| Formula | Space group | Theory | Remark | Result |
|---|---|---|---|---|
| HfNiPdSn | F$\bar{4}$3m | DFT-r2SCAN | - | volume of the conventional unit cell (16 atoms) 263.4 Å³; volume per atom 16.46 Å³ |
| Ca$_3$Au$_2$AgTl$_3$ | P$\bar{6}$2m | DFT-PBEsol | - | conventional cell volume 213.9 Å³; number of atoms in the cell 9 |
| Zn2STe | P3m1 | PBEsol+D3 | - | cell volume 90.91 Å³; number of atoms in the cell 4 |
| LaAuCu$_2$ | R3m | DFT-r2SCAN | - | conventional cell volume (hexagonal axes) 243.0 Å³; number of atoms in the cell 12; volume per atom 20.25 Å³ |
| BaCaSi | P4/nmm | DFT-PBE | - | unit cell volume (6 atoms) 202.4 Å³; volume per atom 33.74 Å³ |
| CaDy$_{16}$HfSe$_7$S$_{20}$ | Cm | DFT-r2SCAN | - | unit cell volume 2439 Å³; number of formula units Z 2 |
| Rb5TlC2O6F2 | Pm | DFT-PBEsol | - | volume of the unit cell 295.4 Å³; number of atoms in the cell 16; volume per atom 18.46 Å³ |
| In$_2$Ga$_5$Sb$_7$ | R3m | DFT-r2SCAN | - | unit cell volume (hexagonal axes, 42 atoms) 1287 Å³ |
| PdNi$_2$Tl | P4/mmm | DFT-HSE06 | doubtful | unit cell volume (4 atoms) 61.68 Å³ |
| GaAsSiSe | P3m1 | HSE06+D3(BJ) | - | unit-cell volume 89.97 Å³; number of atoms in the cell 4 |
| HfZrAs | Pnnm | DFT-r2SCAN | - | volume of the unit cell (Z = 12) 720.4 Å³; volume per atom 20.01 Å³ |
| PtPdGeSi | P2$_1$/m | DFT-r2SCAN | - | cell volume (8 atoms) 125.4 Å³ |
| SrV3In5 | P-1 | DFT-r2SCAN | - | cell volume V (Z = 8) 1732 Å³ |
| Rb$_2$ZnO$_2$ | Cmcm | DFT-r2SCAN | - | cell volume V 427.0 Å³; number of formula units Z 4 |
| NbI2Cl2 | Immm | HSE06+D3 | - | cell volume V (20 atoms) 573.4 Å³ |
| wilkmanite (trinickel tetraselenide) | - | DFT-r2SCAN | - | cell volume V (Z = 2) 237.7 Å³ |
| BaTiS3 | Cmc21 | r²SCANh | - | unit cell volume (Z = 4) 466.8 Å³; volume per atom 23.34 Å³ |
| Au4Cu2Li2Zn | C2/m | PET-OMAD-S (machine-learned potential) | - | conventional cell volume (18 atoms) 259.7 Å³ |
| Ga$_2$NSb | Pmc2$_1$ | PET-OMat-S (machine-learned potential) | - | volume of the conventional unit cell (8 atoms) 154.5 Å³ |
| Rh$_3$Zn | Pm$\bar{3}$m | DFT-r2SCAN | - | unit cell volume 54.55 Å³; number of formula units Z 1; volume per atom 13.64 Å³ |
| cubic perovskite cesium tin bromide | - | PBEsol+D3 | - | unit cell volume (5 atoms) 185.9 Å³ |
| Lu5Ge3 | P63/mcm | DFT-r2SCAN | - | volume of the conventional unit cell (Z = 2) 364.2 Å³ |
| beta-lithium antimonide | - | AM05 | - | conventional cell volume 277.9 Å³; number of atoms in the cell 16 |
| Hf$_2$Sn$_2$Se$_5$S$_3$ | Cm | rev-vdW-DF2 | - | unit cell volume 605.4 Å³; number of formula units Z 2 |
| NiGa | Cmcm | DFT-PBEsol | - | volume of the conventional unit cell 98.38 Å³; number of formula units Z 4 |
| K2Zn(CN)4 | Fd-3m | HSE06+D3 | - | volume of the conventional unit cell 1928 Å³; number of formula units Z 8 |
| Be$_5$O$_5$H | Cm | DFT-r2SCAN | - | volume of the unit cell (Z = 4) 312.8 Å³ |
| SnGe$_5$N$_8$ | Pm | DFT-PBEsol | - | unit-cell volume 182.2 Å³; number of formula units Z 1 |
| CsTlCaBr6 | P312 | r²SCAN+rVV10 | - | unit cell volume (9 atoms) 363.2 Å³; volume per atom 40.36 Å³ |
| SiFe2Al | Fm-3m | PET-OMat-S (machine-learned potential) | - | unit cell volume (16 atoms) 176.0 Å³; volume per atom 11.00 Å³ |
| C$_{12}$H$_{16}$N$_6$O$_2$ | C2/c | r²SCAN+rVV10 | - | volume of the unit cell 1297 Å³; number of atoms in the cell 144 |
| CaGeN$_2$ | P2$_1$2$_1$2$_1$ | DFT-r2SCAN | - | cell volume V 208.6 Å³; number of atoms in the cell 16 |